According to r2SCAN, Ca2Li3PaS6 (C2/m, no. 12) has a mean electron mass of 29.00 m_e. At the PBEsol level, Ge3H3O6Sc (R3m, no. 160) (at 3 GPa) shows a mean electron mass of 0.70 m_e. At the vdW-DF level, CdMg2SeTe2 (C222, no. 21) shows a mean electron mass of 0.10 m_e. According to HSE06, Ag2BaMgO8V2 (P-3, no. 147) has a mean electron mass of 0.75 m_e. According to rSCAN, C6Ge6Si3Sn (Pm, no. 6) (+2% biaxial strain in the (001) plane) has a mean electron mass of 0.29 m_e. At the r2SCAN level, NaAgSe (P63/mmc) (remark: doubtful: the gap is so narrow that the bands may be inverted) shows a mean electron mass of 0.04 m_e. According to r2SCAN+rVV10, K3LiPu2Se6 (C2/m, no. 12) has a mean electron mass of 6.80 m_e. At the HSE06 level, delafossite CuGaO2 (R-3m, no. 166) shows a mean electron mass of 0.46 m_e. At the PBEsol level, ordered Cs0.5Rb0.5O (C222_1, no. 20) shows a mean electron mass of 1.05 m_e. At the PBEsol level, MgPbSe2 (Pmc2_1, no. 26) shows a mean electron mass of 0.50 m_e. At the r2SCAN level, Na3Sc2Se6U (C2/m, no. 12) shows a mean electron mass of 0.60 m_e. According to r2SCAN, Ag2Se4SiZn (I-4, no. 82) has a mean electron mass of 0.14 m_e. According to r2SCAN+rVV10, BaAg2PbCl6 (R3) has a mean electron mass of 1.00 m_e. At the r2SCAN+U level, Ba3Co4O12Sr (Pm, no. 6) shows a mean electron mass of 38.00 m_e. At the r2SCAN level, BaVS3 (Cc) shows a mean electron mass of 3.40 m_e. At the r2SCAN level, UN2 (Fm-3m) shows a mean electron mass of 0.91 m_e. At the r2SCAN level, Ba3Be2O5 (P2_1/c, no. 14) shows a mean electron mass of 0.58 m_e. At the r2SCAN level, BiCaO3 (P2_1/c, no. 14) shows a mean electron mass of 0.62 m_e. According to r2SCAN, Bi3Mo2O12Y (C2/c, no. 15) has a mean electron mass of 3.10 m_e. At the HSE06 level, F2H2OV2 (C2/c, no. 15) (+1.2% shear strain between [010] and [001]) (remark: doubtful) shows a mean electron mass of 2.84 m_e. According to r2SCAN, CdGaSbS (R3m) has a mean electron mass of 0.09 m_e. At the r2SCAN+rVV10 level, OSTi (P2_1/m, no. 11) shows a mean electron mass of 2.10 m_e. According to r2SCAN, Cu2MgO3 (Pmmn, no. 59) has a mean electron mass of 4.20 m_e. According to r2SCAN+rVV10, TlInGa2Br8 (I-4m2) has a mean electron mass of 0.69 m_e.